Calculated properties

Cs4Er2InGaBr12 (P-1, No. 2) by r²SCAN+rVV10 (remark: 4f moments left out) -> net magnetic moment 0.00 μB/formula unit
Ni2Pt8Cu (C2/m, No. 12) by r2SCAN -> total magnetic moment 3.81 μB per formula unit
Ti10Mo3Al7 (R-3m, No. 166) by PBE -> magnetic moment 0.00 μB per formula unit
Ag13Cu10Te3I21 (Pmm2, No. 25) by r²SCAN+rVV10 -> net moment per formula unit 0.00 μB